DFT results

CuO [P42/mmc], at 600 K; r²SCAN; median heat-carrier MFP 35 nm; median group velocity of heat-carrying phonons 4.2 km/s; median relaxation time τ of the heat carriers 7.7 ps
NbS2F2 [No. 2], T = 600 K; r2SCAN+rVV10; median heat-carrier MFP 34 nm; median group velocity of heat-carrying phonons 3.6 km/s; median relaxation time τ of the heat carriers 8.7 ps
NbO [No. 221], T = 600 K; r²SCAN; median heat-carrier MFP 20 nm; median group velocity of heat-carrying phonons 3.2 km/s; median relaxation time τ of the heat carriers 6.9 ps
KYbS2 [R-3m], at 300 K; r²SCAN; median heat-carrier MFP 37 nm; median group velocity of heat-carrying phonons 2.0 km/s; median relaxation time τ of the heat carriers 20 ps
Sr3ErRhO6 [No. 167], T = 300 K; r²SCAN; median heat-carrier MFP 30 nm; median group velocity of heat-carrying phonons 2.9 km/s; median relaxation time τ of the heat carriers 8.5 ps
CaBiO3 [No. 146], T = 300 K; r²SCAN; median heat-carrier MFP 57 nm; median group velocity of heat-carrying phonons 2.4 km/s; median relaxation time τ of the heat carriers 19 ps
ZnIn2Te2S2 [No. 1], T = 300 K; r2SCAN+rVV10; median heat-carrier MFP 110 nm; median group velocity of heat-carrying phonons 1.9 km/s; median relaxation time τ of the heat carriers 50 ps
PrAlO3 [R-3c], at 600 K; r²SCAN; median heat-carrier MFP 1.6 nm; median group velocity of heat-carrying phonons 3.4 km/s; median relaxation time τ of the heat carriers 0.47 ps
MoB [I41/amd], at 300 K; r²SCAN; median heat-carrier MFP 97 nm; median group velocity of heat-carrying phonons 4.1 km/s; median relaxation time τ of the heat carriers 26 ps
Li2CdSnS4 [No. 31], T = 300 K; r²SCAN; median heat-carrier MFP 87 nm; median group velocity of heat-carrying phonons 1.9 km/s; median relaxation time τ of the heat carriers 43 ps
double perovskite Sr2FeSbO6 [No. 14], T = 300 K; r2SCAN+U; median heat-carrier MFP 5.5 nm; median group velocity of heat-carrying phonons 2.7 km/s; median relaxation time τ of the heat carriers 2.7 ps
Al2WO6 [No. 162], T = 600 K; r²SCAN; median heat-carrier MFP 20 nm; median group velocity of heat-carrying phonons 4.4 km/s; median relaxation time τ of the heat carriers 4.1 ps
CuAl2Cr3Se8 [R3m], at 300 K; r²SCAN; median heat-carrier MFP 130 nm; median group velocity of heat-carrying phonons 2.7 km/s; median relaxation time τ of the heat carriers 37 ps
marcasite-type RuTe2 [Pnnm], at 300 K; r²SCAN; median heat-carrier MFP 72 nm; median group velocity of heat-carrying phonons 2.5 km/s; median relaxation time τ of the heat carriers 29 ps
gamma-AlH3, T = 300 K; r²SCAN; median heat-carrier MFP 71 nm; median group velocity of heat-carrying phonons 4.5 km/s; median relaxation time τ of the heat carriers 13 ps
BiScIn2O6 [No. 146], T = 300 K; r²SCAN; median heat-carrier MFP 69 nm; median group velocity of heat-carrying phonons 2.6 km/s; median relaxation time τ of the heat carriers 22 ps
KYO2 [No. 166], T = 300 K; r²SCAN; median heat-carrier MFP 19 nm; median group velocity of heat-carrying phonons 3.3 km/s; median relaxation time τ of the heat carriers 6.2 ps
Bi4Te3S3 [R3m], at 300 K; r2SCAN+rVV10; median heat-carrier MFP 40 nm; median group velocity of heat-carrying phonons 1.4 km/s; median relaxation time τ of the heat carriers 28 ps
La3AgSnSe7 [No. 173], T = 600 K; r2SCAN+rVV10; median heat-carrier MFP 13 nm; median group velocity of heat-carrying phonons 1.9 km/s; median relaxation time τ of the heat carriers 6.9 ps
CuNiInF6 [No. 163], T = 300 K; r2SCAN+U; median heat-carrier MFP 3.5 nm; median group velocity of heat-carrying phonons 1.8 km/s; median relaxation time τ of the heat carriers 1.7 ps
inverse perovskite Ba3SiO, T = 300 K; r2SCAN+rVV10; median heat-carrier MFP 9.4 nm; median group velocity of heat-carrying phonons 1.7 km/s; median relaxation time τ of the heat carriers 6.3 ps
Ba2GaSnP [P21/m], at 300 K; r2SCAN+rVV10; median heat-carrier MFP 25 nm; median group velocity of heat-carrying phonons 1.7 km/s; median relaxation time τ of the heat carriers 15 ps
CdSe [No. 186], T = 300 K; r2SCAN+rVV10; median heat-carrier MFP 95 nm; median group velocity of heat-carrying phonons 1.6 km/s; median relaxation time τ of the heat carriers 60 ps
Ti3Ni4Bi2Sb2 [No. 121], T = 300 K; r²SCAN; median heat-carrier MFP 110 nm; median group velocity of heat-carrying phonons 2.5 km/s; median relaxation time τ of the heat carriers 45 ps
Ni7PdSi8 [No. 2], T = 300 K; r²SCAN; median heat-carrier MFP 49 nm; median group velocity of heat-carrying phonons 3.8 km/s; median relaxation time τ of the heat carriers 11 ps
Zr2S [No. 58], T = 600 K; r²SCAN; median heat-carrier MFP 28 nm; median group velocity of heat-carrying phonons 3.0 km/s; median relaxation time τ of the heat carriers 9.4 ps
rutile GeO2, T = 600 K; r²SCAN; median heat-carrier MFP 20 nm; median group velocity of heat-carrying phonons 4.7 km/s; median relaxation time τ of the heat carriers 3.9 ps
SrV3O7 [No. 62], T = 600 K; r2SCAN+U; median heat-carrier MFP 3.0 nm; median group velocity of heat-carrying phonons 2.4 km/s; median relaxation time τ of the heat carriers 1.4 ps
Sr2Ca2As2O [No. 139], T = 600 K; r2SCAN+rVV10; median heat-carrier MFP 13 nm; median group velocity of heat-carrying phonons 2.9 km/s; median relaxation time τ of the heat carriers 4.5 ps
BaMo2(P2O7)2 [No. 15], T = 300 K; r2SCAN+U; median heat-carrier MFP 7.2 nm; median group velocity of heat-carrying phonons 2.4 km/s; median relaxation time τ of the heat carriers 2.8 ps
BaSi7N10 [Pc], at 600 K; r²SCAN; median heat-carrier MFP 4.3 nm; median group velocity of heat-carrying phonons 2.5 km/s; median relaxation time τ of the heat carriers 1.8 ps
Sr2GeO4 [No. 139], T = 300 K; r²SCAN; median heat-carrier MFP 46 nm; median group velocity of heat-carrying phonons 3.5 km/s; median relaxation time τ of the heat carriers 12 ps